Calculated properties

Formula & Space group & Theory & Result \\
\hline
Fr2GeP2 & Ibam & r2SCAN+rVV10 & conduction-band density-of-states effective mass 1.9 mₑ; conduction band effective density of states N_c at 300 K 6.7e+19 cm^-3; energy difference between the first and second conduction bands 0.06 eV; hole effective mass 1.1 mₑ; effective hole mass for density of states calculations 1.1 mₑ; effective valence band density of states (300 K) 3.1e+19 cm^-3 \\
BeSiAsP & I2_12_12_1 & DFT-r2SCAN & conduction-band density-of-states effective mass 0.39 mₑ; conduction band effective density of states N_c at 300 K 6.1e+18 cm^-3; energy difference between the first and second conduction bands 0.32 eV; hole effective mass 0.39 mₑ; effective hole mass for density of states calculations 1.2 mₑ; effective valence band density of states (300 K) 3.2e+19 cm^-3 \\
Fr5KH6 & C2/m & r2SCAN+rVV10 & conduction-band density-of-states effective mass 0.66 mₑ; conduction band effective density of states N_c at 300 K 1.3e+19 cm^-3; energy difference between the first and second conduction bands 0.96 eV; hole effective mass 0.75 mₑ; effective hole mass for density of states calculations 1.3 mₑ; effective valence band density of states (300 K) 3.6e+19 cm^-3 \\
Ho2GeI2 & R-3m & r2SCAN+rVV10 & conduction-band density-of-states effective mass 1.8 mₑ; conduction band effective density of states N_c at 300 K 6e+19 cm^-3; energy difference between the first and second conduction bands 2.47 eV; hole effective mass 0.83 mₑ; effective hole mass for density of states calculations 1.8 mₑ; effective valence band density of states (300 K) 6.1e+19 cm^-3 \\
Cu2NiSiO5 & C2/m & r2SCAN+U & conduction-band density-of-states effective mass 9.9 mₑ; conduction band effective density of states N_c at 300 K 7.8e+20 cm^-3; energy separation to the next conduction band of the same spin 0.02 eV; hole effective mass 4.7 mₑ; effective hole mass for density of states calculations 5.7 mₑ; effective valence band density of states (300 K) 3.4e+20 cm^-3 \\
Rb2Er2ZrS6 & C2/m & r2SCAN+rVV10 & conduction-band density-of-states effective mass 1.2 mₑ; conduction band effective density of states N_c at 300 K 3.4e+19 cm^-3; energy difference between the first and second conduction bands 0.32 eV; hole effective mass 0.82 mₑ; effective hole mass for density of states calculations 1.9 mₑ; effective valence band density of states (300 K) 6.6e+19 cm^-3 \\
CaAgBiS3 & P2_1/m & DFT-r2SCAN & conduction-band density-of-states effective mass 0.84 mₑ; conduction band effective density of states N_c at 300 K 1.9e+19 cm^-3; energy difference between the first and second conduction bands 0.35 eV; hole effective mass 1.4 mₑ; effective hole mass for density of states calculations 3.6 mₑ; effective valence band density of states (300 K) 1.7e+20 cm^-3 \\
KAuCl4 & P21/c & r2SCAN+rVV10 & conduction-band density-of-states effective mass 1.1 mₑ; conduction band effective density of states N_c at 300 K 2.8e+19 cm^-3; energy difference between the first and second conduction bands 0.26 eV; hole effective mass 4.2 mₑ; effective hole mass for density of states calculations 4.7 mₑ; effective valence band density of states (300 K) 2.5e+20 cm^-3 \\
TlFe2AuBr8 & P-1 & r2SCAN+U+rVV10 & conduction-band density-of-states effective mass 15 mₑ; conduction band effective density of states N_c at 300 K 1.5e+21 cm^-3; energy separation to the next conduction band of the same spin 0.02 eV; hole effective mass 3.0 mₑ; effective hole mass for density of states calculations 3.4 mₑ; effective valence band density of states (300 K) 1.6e+20 cm^-3 \\
KTmMgBr6 & P-31c & r2SCAN+rVV10 & conduction-band density-of-states effective mass 2.1 mₑ; conduction band effective density of states N_c at 300 K 7.6e+19 cm^-3; energy difference between the first and second conduction bands 0.00 eV; hole effective mass 4.4 mₑ; effective hole mass for density of states calculations 8.5 mₑ; effective valence band density of states (300 K) 6.2e+20 cm^-3 \\
CdGe(PO4)2 & C2/m & DFT-r2SCAN & conduction-band density-of-states effective mass 0.43 mₑ; conduction band effective density of states N_c at 300 K 7e+18 cm^-3; energy difference between the first and second conduction bands 2.72 eV; hole effective mass 1.6 mₑ; effective hole mass for density of states calculations 1.9 mₑ; effective valence band density of states (300 K) 6.6e+19 cm^-3 \\
Ag2ZnSiTe4 & I-42m & r2SCAN+rVV10 & conduction-band density-of-states effective mass 0.11 mₑ; conduction band effective density of states N_c at 300 K 8.9e+17 cm^-3; energy difference between the first and second conduction bands 1.11 eV; hole effective mass 0.48 mₑ; effective hole mass for density of states calculations 1.1 mₑ; effective valence band density of states (300 K) 3.1e+19 cm^-3 \\
BaGeReO6 & P312 & DFT-r2SCAN & conduction-band density-of-states effective mass 7.4 mₑ; conduction band effective density of states N_c at 300 K 5.1e+20 cm^-3; energy separation to the next conduction band of the same spin 0.09 eV; hole effective mass 3.2 mₑ; effective hole mass for density of states calculations 3.6 mₑ; effective valence band density of states (300 K) 1.7e+20 cm^-3 \\
Cs2KGaAs2 & Ibam & r2SCAN+rVV10 & conduction-band density-of-states effective mass 0.19 mₑ; conduction band effective density of states N_c at 300 K 2e+18 cm^-3; energy difference between the first and second conduction bands 0.44 eV; hole effective mass 1.2 mₑ; effective hole mass for density of states calculations 2.4 mₑ; effective valence band density of states (300 K) 9.6e+19 cm^-3 \\
NH4CH2NS2 & Pca2_1 & r2SCAN+rVV10 & conduction-band density-of-states effective mass 2.1 mₑ; conduction band effective density of states N_c at 300 K 7.4e+19 cm^-3; energy difference between the first and second conduction bands 0.11 eV; hole effective mass 2.9 mₑ; effective hole mass for density of states calculations 4.8 mₑ; effective valence band density of states (300 K) 2.6e+20 cm^-3 \\
RbLiTeO4 & I-4 & DFT-r2SCAN & conduction-band density-of-states effective mass 0.71 mₑ; conduction band effective density of states N_c at 300 K 1.5e+19 cm^-3; energy difference between the first and second conduction bands 4.25 eV; hole effective mass 11 mₑ; effective hole mass for density of states calculations 16 mₑ; effective valence band density of states (300 K) 1.6e+21 cm^-3 \\
Fr4CmO4 & C2/m & r2SCAN+rVV10 & conduction-band density-of-states effective mass 8.1 mₑ; conduction band effective density of states N_c at 300 K 5.8e+20 cm^-3; energy separation to the next conduction band of the same spin 0.50 eV; hole effective mass 7.0 mₑ; effective hole mass for density of states calculations 8.1 mₑ; effective valence band density of states (300 K) 5.8e+20 cm^-3 \\
Rb2KH3 & Immm & r2SCAN+rVV10 & conduction-band density-of-states effective mass 1.0 mₑ; conduction band effective density of states N_c at 300 K 2.6e+19 cm^-3; energy difference between the first and second conduction bands 0.70 eV; hole effective mass 1.3 mₑ; effective hole mass for density of states calculations 4.0 mₑ; effective valence band density of states (300 K) 2e+20 cm^-3 \\
K6H5Cl & C2/m & DFT-r2SCAN & conduction-band density-of-states effective mass 2.1 mₑ; conduction band effective density of states N_c at 300 K 7.6e+19 cm^-3; energy difference between the first and second conduction bands 0.30 eV; hole effective mass 5.2 mₑ; effective hole mass for density of states calculations 11 mₑ; effective valence band density of states (300 K) 9.7e+20 cm^-3 \\
C14H12N2O6 & P21/c & r2SCAN+rVV10 & conduction-band density-of-states effective mass 12 mₑ; conduction band effective density of states N_c at 300 K 1e+21 cm^-3; energy difference between the first and second conduction bands 0.00 eV; hole effective mass 5.6 mₑ; effective hole mass for density of states calculations 7.3 mₑ; effective valence band density of states (300 K) 5e+20 cm^-3 \\
C4H12Cl4FeN & Pma2 & r2SCAN+rVV10 & conduction-band density-of-states effective mass 10 mₑ; conduction band effective density of states N_c at 300 K 8.2e+20 cm^-3; energy separation to the next conduction band of the same spin 0.00 eV; hole effective mass 4.8 mₑ; effective hole mass for density of states calculations 6.5 mₑ; effective valence band density of states (300 K) 4.1e+20 cm^-3 \\
GdHIBr & P6_3mc & r2SCAN+rVV10 & conduction-band density-of-states effective mass 45 mₑ; conduction band effective density of states N_c at 300 K 7.5e+21 cm^-3; energy separation to the next conduction band of the same spin 0.00 eV; hole effective mass 1.1 mₑ; effective hole mass for density of states calculations 2.5 mₑ; effective valence band density of states (300 K) 9.7e+19 cm^-3 \\
Fe5V(PO4)6 & P1 & r2SCAN+U & conduction-band density-of-states effective mass 26 mₑ; conduction band effective density of states N_c at 300 K 3.3e+21 cm^-3; energy separation to the next conduction band of the same spin 0.00 eV; energy offset to the CBM of the other spin channel 0.21 eV; effective hole mass for density of states calculations 15 mₑ; effective valence band density of states (300 K) 1.4e+21 cm^-3 \\
Sc3Cu3Bi4 & I-43d & DFT-r2SCAN & conduction-band density-of-states effective mass 0.71 mₑ; conduction band effective density of states N_c at 300 K 1.5e+19 cm^-3; energy difference between the first and second conduction bands 0.00 eV; hole effective mass 1.1 mₑ; effective hole mass for density of states calculations 5.5 mₑ; effective valence band density of states (300 K) 3.2e+20 cm^-3 \\
Rb2SnBr2Cl2 & I4/mmm & r2SCAN+rVV10 & conduction-band density-of-states effective mass 0.86 mₑ; conduction band effective density of states N_c at 300 K 2e+19 cm^-3; energy difference between the first and second conduction bands 0.00 eV; hole effective mass 0.21 mₑ; effective hole mass for density of states calculations 0.76 mₑ; effective valence band density of states (300 K) 1.7e+19 cm^-3 \\
Ba2P2O7 & P1 & DFT-r2SCAN & conduction-band density-of-states effective mass 1.3 mₑ; conduction band effective density of states N_c at 300 K 3.6e+19 cm^-3; energy difference between the first and second conduction bands 0.34 eV; hole effective mass 11 mₑ; effective hole mass for density of states calculations 11 mₑ; effective valence band density of states (300 K) 8.6e+20 cm^-3 \\
TlUCl4 & C2/c & r2SCAN+U & conduction-band density-of-states effective mass 3.0 mₑ; conduction band effective density of states N_c at 300 K 1.3e+20 cm^-3; energy separation to the next conduction band of the same spin 1.30 eV; energy offset to the CBM of the other spin channel 1.12 eV; hole effective mass 0.50 mₑ; effective hole mass for density of states calculations 2.0 mₑ \\
MnCrGeO6 & P4_2nm & r2SCAN+U & conduction-band density-of-states effective mass 19 mₑ; conduction band effective density of states N_c at 300 K 2.1e+21 cm^-3; energy separation to the next conduction band of the same spin 0.00 eV; hole effective mass 7.8 mₑ; effective hole mass for density of states calculations 5.2 mₑ; effective valence band density of states (300 K) 3e+20 cm^-3 \\
TlSr2OsO6 & P1 & DFT-r2SCAN & conduction-band density-of-states effective mass 4.2 mₑ; conduction band effective density of states N_c at 300 K 2.1e+20 cm^-3; energy separation to the next conduction band of the same spin 0.04 eV; energy offset to the CBM of the other spin channel 0.08 eV; hole effective mass 4.4 mₑ; effective hole mass for density of states calculations 4.1 mₑ \\
Ba3Ce2O6 & C2/m & r2SCAN+U & conduction-band density-of-states effective mass 2.7 mₑ; conduction band effective density of states N_c at 300 K 1.1e+20 cm^-3; energy separation to the next conduction band of the same spin 0.24 eV; hole effective mass 11 mₑ; effective hole mass for density of states calculations 6.6 mₑ; effective valence band density of states (300 K) 4.2e+20 cm^-3 \\
MnSe & P4/nmm & r2SCAN+rVV10 & conduction-band density-of-states effective mass 2.1 mₑ; conduction band effective density of states N_c at 300 K 7.5e+19 cm^-3; energy separation to the next conduction band of the same spin 0.00 eV; hole effective mass 0.91 mₑ; effective hole mass for density of states calculations 1.5 mₑ; effective valence band density of states (300 K) 4.5e+19 cm^-3 \\
normal spinel Mg2TiO4 & Fd-3m & DFT-r2SCAN & conduction-band density-of-states effective mass 17 mₑ; conduction band effective density of states N_c at 300 K 1.8e+21 cm^-3; energy difference between the first and second conduction bands 0.00 eV; hole effective mass 2.9 mₑ; effective hole mass for density of states calculations 13 mₑ; effective valence band density of states (300 K) 1.2e+21 cm^-3 \\